With DFT-r2SCAN, we obtain for ordered Ga₀.₄Al₀.₆N [R3m] a directionally averaged hole effective mass (harmonic mean) of 0.649 m_0.
With r2SCAN+rVV10, we obtain for C₁₆H₂₈CuN₂O₁₀S₄ [P-1] a net magnetic moment μ of 0.02 Bohr magnetons per atom.